First-principles data

monoclinic Ca2HfSnN4 (10-1) surface (space group P2/m), top layer N, then CaSn, from the bulk band edges by r2SCAN => surface ionisation energy 3.88 eV